Calculated properties

With r2SCAN, we obtain for N_C at the TiC(111)/4H-SiC(0001̄) interface (3.05×10¹⁴ atoms/cm²) (remark: a lone dopant may differ; an idealized interface; this method failed its lab check on Si and Ge) a ΔE(X_C, 4H-SiC bulk) vs. main interface site of 1.92 eV, an energy of the impurity substituting for C in the fifth atomic layer of 4H-SiC, relative to the main interface site of 1.84 eV, an E(C site, 3rd atomic layer of 4H-SiC) − E(main interface site) of 1.64 eV, an E(C site, 1st atomic layer of 4H-SiC) − E(main interface site) of 1.48 eV, a solute energy relative to the main interface site (substituted for C, second atomic layer on the TiC side) of 0.00 eV and an energy difference ΔE (C site in the bulk-like region of TiC minus main interfacial site) of -0.58 eV. Calculations on Y5ZrRh6 in Immm with r2SCAN yield a width of the energy range where the principal components of Re ε differ in sign of 0.00 eV and an avg. Im ε_inter for λ from 800 to 2500 nm of 33. With HSE06, we obtain for MgMoN₂ in P6₃/mmc (uniaxial strain ε = +1.6% along [112̄0]) a calculated minimum direct energy gap of 2.255 eV. Calculations on Ta3Ge in P42/n with r2SCAN yield a Drude plasma frequency of 1.69 eV, an rms band velocity at the Fermi level of 2.09 ×10⁵ m/s, a bulk resistivity × electron mean free path of 39.4 ×10⁻¹⁶ Ω m², a min. plasma freq. of 1.62 eV, an ωp,max of 1.83 eV and a best-axis ρλ of 37.0 ×10⁻¹⁶ Ω m².